* AlCaO4Rh (Pnma): DFT (r2SCAN) cell volume V (28 atoms) 284.8 Å³
* Co6Ni3Ti2W (R3m): hybrid DFT (HSE06) cell volume V (hexagonal axes, Z = 3) 400.1 Å³, volume per atom 11.11 Å³
* La2SeCl2 (R-3m): r2SCAN+D4 cell volume V (hexagonal axes, Z = 3) 443.6 Å³
* Ag5Au7O16Sb4 (P2): DFT (PBEsol) cell volume V (Z = 1) 460.9 Å³